Calculated properties

formula; space group; functional; result
Nb1 S6 Se2 Ta2 W1; Pm; PBE+D3(BJ); "unit cell volume (Z = 1) 230.0 Å³; volume per atom 19.16 Å³"
Cl6 Cr1 Rb2; I4/mmm; r²SCAN+rVV10; "unit cell volume 464.6 Å³; number of atoms in the cell 18; volume per atom 25.81 Å³"
B2 GdRh; -; HSE06; "unit cell volume (Z = 1) 41.32 Å³; volume per atom 20.66 Å³"
Al1 Ge1 Y1; I4₁md; GGA-PBE; unit cell volume (Z = 4) 253.1 Å³
Ag1 Al4 Au4 Sr2 Zn1; C2/m; r²SCAN+D4; "unit cell volume 497.6 Å³; number of atoms in the cell 24"
Ge1 S3 Se3 Sn2; Cm; optB88-vdW; "unit cell volume 437.7 Å³; number of atoms in the cell 18; volume per atom 24.32 Å³"
Bi1 Pd6 Tm1; P4/mmm; r²SCAN; unit cell volume (8 atoms) 135.5 Å³
O4 Ti1 V1; Cmmm; GGA-PBEsol; "unit cell volume 120.5 Å³; number of atoms in the cell 12"
Ga1 H1 O2; R3m; r²SCAN; "unit cell volume (hexagonal axes) 105.6 Å³; number of formula units Z 3"
F1 Fe2 O2; C2/c; r²SCAN; "unit cell volume 216.6 Å³; number of atoms in the cell 20; volume per atom 10.83 Å³"
O5 Ti1 W1; Amm2; LDA; unit cell volume (Z = 2) 177.5 Å³
Ba2 O9 Sr1 Ti3; Cmmm; r²SCAN; unit cell volume (Z = 2) 375.4 Å³
B1 Cu1 S2; P2₁; LDA; "unit cell volume (Z = 2) 117.2 Å³; volume per atom 14.65 Å³"
rock-salt MgSe; Fm-3m; PET-OMAD-S (machine-learned potential); unit cell volume (Z = 4) 161.6 Å³
Cs6 O1 Te2; Fm-3m; r²SCAN; unit cell volume (Z = 4) 1556 Å³
CoPd2GeSb7; P1; GGA-PBEsol; "unit cell volume 244.8 Å³; number of formula units Z 1"